Simulation summary

At the vdW-DF-C09 level, Ag3NbS2Se2 (space group Cmm2) shows a cell volume V (16 atoms) of 437.3 Å³.
At the BLYP level, vacancy-ordered double perovskite Cs2SnCl6 (space group Fm-3m) shows a cell volume (36 atoms) of 1340 Å³ and a volume per atom of 37.21 Å³.
According to DFT (r2SCAN), monoclinic Mg5ZnO6 (space group C2/m) has a cell volume V of 224.6 Å³ and a number of atoms in the cell of 24.
According to r2SCAN+U, cubic K2MnIrO6 (space group Fm-3m) has a unit cell volume of 464.0 Å³, a number of atoms in the cell of 40 and a volume per atom of 11.60 Å³.
According to DFT (PBE), zinc-blende SiGe has a volume of the unit cell of 176.8 Å³ and a number of atoms in the cell of 8.
According to hybrid DFT (HSE06), rhombohedral La3RhO6 (space group R-3) has a cell volume (hexagonal axes) of 925.8 Å³ and a number of atoms in the cell of 60.
At the DFT (PBEsol) level, Hf12ZrN7 (space group R-3) shows a volume of the unit cell (hexagonal axes) of 890.4 Å³ and a number of atoms in the cell of 60.
According to hybrid DFT (HSE06), La2Se3 (space group Pnma) has a unit-cell volume (Z = 4) of 564.0 Å³.
At the r2SCAN+rVV10 level, monoclinic PdGeSb2S6 (space group C2) shows a conventional cell volume (Z = 2) of 549.8 Å³.
At the DFT (r2SCAN) level, tetragonal Ba3MgAl8 (space group P4/mmm) shows a unit cell volume (Z = 1) of 317.6 Å³.
At the PET-OMat-S (machine-learned potential) level, tetragonal Ti2Cu2GeSiSb2 (space group P-4m2) shows a volume of the unit cell of 136.6 Å³ and a number of atoms in the cell of 8.
At the HSEsol level, BeB2S4 (space group I-4) shows a volume of the conventional unit cell of 191.9 Å³ and a number of atoms in the cell of 14.